{"compound": "Hf2FeZn", "space_group": "P4/mmm", "method": "PET-OMat-S (machine-learned potential)", "lowest optical phonon at the zone centre (negative if imaginary) [cm⁻¹]": 80.37}
{"compound": "ordered Cd0.5Hg0.25Zn0.25Te", "space_group": "P3m1", "system": "+6.75% shear strain between [0001] and [11-20]", "method": "HISS", "lowest optical phonon at the zone centre (negative if imaginary) [cm⁻¹]": 23.10}
{"compound": "Cd2GeO4", "space_group": "C2/m", "method": "r²SCAN", "lowest optical phonon at the zone centre (negative if imaginary) [cm⁻¹]": 74.47}
{"compound": "Cd2GeTe4", "space_group": "I-4", "method": "optB88-vdW", "lowest optical phonon at the zone centre (negative if imaginary) [cm⁻¹]": 41.45}
{"compound": "strontium zincate", "space_group": "Pnma", "system": "at 8 GPa", "method": "PET-OMat-S (machine-learned potential)", "lowest optical phonon at the zone centre (negative if imaginary) [cm⁻¹]": 38.29}
{"compound": "ReB2-type ruthenium diboride", "system": "+2% uniaxial strain along [0001]", "method": "r²SCAN", "lowest optical phonon at the zone centre (negative if imaginary) [cm⁻¹]": 173.9}
{"compound": "Cd9Li", "space_group": "P4/mmm", "system": "on the lattice of Ag9Li", "method": "GGA-PBEsol", "lowest optical phonon at the zone centre (negative if imaginary) [cm⁻¹]": 22.35}
{"compound": "Sn2CuIn", "space_group": "P4/mmm", "method": "PET-OMAD-S (machine-learned potential)", "remark": "doubtful: it relaxed to a cell whose proportions differ from the given one's by over 8%", "lowest optical phonon at the zone centre (negative if imaginary) [cm⁻¹]": -53.40}